Calculated properties

RuAsP (Pmn21); DFT (r2SCAN); single-crystal elastic constant C11 296 GPa; single-crystal elastic constant C12 119 GPa; single-crystal elastic constant C13 42.6 GPa; single-crystal elastic constant C22 363 GPa; single-crystal elastic constant C23 110 GPa; single-crystal elastic constant C33 446 GPa